Computed values

Al3GaAs2Sb2 in P3m1, +1.12% shear strain between [0001] and [11-20] / MS1 (remark: doubtful: the gap is so narrow that the bands may be crossed or inverted) / calculated bandgap energy: 0.07 eV
Al3AuZr2 in R-3m / DFT-HSE06 / calculated bandgap energy: 0.00 eV